When BiSc4Te3 (space group I4/mmm) is calculated with r2SCAN+rVV10, the total magnetic moment per atom is 0.00 μ_B/atom.
We ran DFT (r2SCAN) on Zr2ScCsN4 (space group R-3m) and found that its total magnetic moment per atom is 0.00 μ_B/atom.
We ran PBE+D3 on Pd and found that its total magnetic moment per atom is 0.00 μ_B/atom.
We ran DFT (r2SCAN) on Ti2AlAgO6 (space group C2/m) and found that its total magnetic moment per atom is 0.00 μ_B/atom.
We ran r2SCAN+rVV10 on Cs3Ac2US6 (space group C2/m) and found that its total magnetic moment per atom is 0.00 μ_B/atom.
When Mo4Y4O11 (space group Pbam) is calculated with r2SCAN+U, the total magnetic moment per atom is 0.00 μ_B/atom.
We ran MS1 on half-Heusler NbCoSb (with the lattice vectors of CoZnSb) and found that its total magnetic moment per atom is 0.00 μ_B/atom.
We ran DFT (r2SCAN) on Al5O3N3 (space group Pmm2) and found that its total magnetic moment per atom is 0.00 μ_B/atom.
When V2MgBr6 (space group C2/m) is calculated with r2SCAN+U+rVV10, the total magnetic moment per atom is 0.00 μ_B/atom.
When brown phase CuNd2BaO5 is calculated with r2SCAN+D3 (remark: 4f moments left out), the total magnetic moment per atom is 0.11 μ_B/atom.
When Y3B2 (space group Pmma) is calculated with DFT (r2SCAN), the total magnetic moment per atom is 0.00 μ_B/atom.
When AgLi2SiO4 (space group Pc) is calculated with DFT (r2SCAN), the total magnetic moment per atom is 0.00 μ_B/atom.